DFT results

formula & symmetry & system & measured & theory & remark & result \\
\hline
Rb2SnCl2I4 & No. 12 & - & - & DFT-PBEsol & - & harmonic mean of the directional hole effective masses 0.788 m_0 \\
Cu2S3 & No. 43 & - & - & rev-vdW-DF2 & doubtful & harmonic mean of the directional hole effective masses 0.764 m_0 \\
InPS3 & No. 71 & - & - & DFT-PBEsol & - & harmonic mean of the directional hole effective masses 0.657 m_0; G_Hill 13.11 GPa; Young's modulus E in the Hill approximation 32.40 GPa; median energy of optical transitions 4.302 eV; Poisson's ratio (Voigt–Reuss–Hill average) 0.236 \\
C10H6Tl2F4N4 & C2/m & at 2 GPa & - & PBEsol+D3(BJ) & doubtful & harmonic mean of the directional hole effective masses 2.157 m_0 \\
BeZnCuGaSe4 & No. 82 & - & - & DFT-HSE06 & - & harmonic mean of the directional hole effective masses 0.359 m_0; formation energy referenced to the I-42m phases of Be2CuGaSe4 and Zn2CuGaSe4 -3.168 meV atom⁻¹ \\
PoBiBr & No. 156 & sheet, thickness 1 layer & - & MS2 & - & harmonic mean of the directional hole effective masses 0.427 m_0 \\
Ag2CdSiSe4 & No. 31 & - & - & DFT-PBEsol & - & harmonic mean of the directional hole effective masses 0.294 m_0; median energy of optical transitions 4.245 eV \\
ZnZrO3 & R3c & - & - & mTASK & doubtful & harmonic mean of the directional hole effective masses 3.135 m_0 \\
NaLi2AcSb2 & No. 164 & - & - & WC & - & harmonic mean of the directional hole effective masses 0.268 m_0 \\
CsKRb2Li4Te4 & No. 107 & - & - & r²SCAN+D4 & doubtful & harmonic mean of the directional hole effective masses 0.853 m_0 \\
Bi2Sb2STe5 & No. 10 & sheet, thickness 1 layer & - & r²SCAN+rVV10 & - & harmonic mean of the directional hole effective masses 0.529 m_0 \\
Cd8Mg2SeSTe8 & No. 1 & at 3 GPa & - & DFT-PBEsol & - & harmonic mean of the directional hole effective masses 0.214 m_0 \\
Sc6WO12 & R-3 & +2% uniaxial strain along [1-100] & - & revTPSS & doubtful & harmonic mean of the directional hole effective masses 1.017 m_0 \\
Y2TaNbO8 & No. 3 & - & - & DFT-r2SCAN & - & harmonic mean of the directional hole effective masses 1.821 m_0; median energy of optical transitions 8.872 eV \\
SnGaBO4 & No. 62 & - & - & DFT-PBEsol & - & harmonic mean of the directional hole effective masses 1.795 m_0 \\
BeCdSn2P4 & No. 82 & - & - & DFT-r2SCAN & - & harmonic mean of the directional hole effective masses 0.213 m_0; G_Hill 41.34 GPa; Young's modulus E in the Hill approximation 104.1 GPa; elastic constant C11 107.8 GPa; elastic constant C12 53.00 GPa \\
Ge2Se5 & No. 12 & - & - & DFT-r2SCAN & doubtful & harmonic mean of the directional hole effective masses 0.243 m_0 \\
MgZnCd5Te7 & No. 8 & - & - & vdW-DF2 & - & harmonic mean of the directional hole effective masses 0.133 m_0 \\
MgCd3Te2Se2 & No. 35 & - & - & SCAN & - & harmonic mean of the directional hole effective masses 0.284 m_0; formation energy referenced to the P-43m phases of MgCd3Te4 and MgCd3Se4 15.09 meV atom⁻¹ \\
RbCsI2S6 & No. 6 & - & - & DFT-HSE06 & doubtful & harmonic mean of the directional hole effective masses 1.402 m_0 \\
CaPO3 & No. 148 & - & - & PBEsol+D3(BJ) & - & harmonic mean of the directional hole effective masses 1.039 m_0 \\
wurtzite ZnTe & P63mc & -0.8% biaxial strain in the (10-10) plane & unstrained ZnTe (phase not stated): hole mass = 0.6 m_e (weighted average) & DFT-r2SCAN & - & harmonic mean of the directional hole effective masses 0.306 m_0; strain energy 1.167 meV atom⁻¹; mean in-plane stress σ∥ (positive = tensile) -0.785 GPa \\
LiInGeS4 & No. 82 & - & - & DFT-PBEsol & doubtful & harmonic mean of the directional hole effective masses 1.001 m_0; elastic constant C44 21.36 GPa \\
C20H10Cl8O4 & P-1 & - & - & DFT (LDA) & - & harmonic mean of the directional hole effective masses 2.020 m_0 \\